DFT results

With DFT (PBEsol), we obtain for trigonal barium vanadium palladium oxide (BaV₂PdO₈) (P3̄, no. 147) a minimum optical phonon frequency ω_min at the Γ point (imaginary modes negative) of 70.71 1/cm, an average electronic part of the relative permittivity of 5.705, a n_avg (long-wavelength limit, mean over directions) of 2.388 and a Δn (ne − no) of -0.292.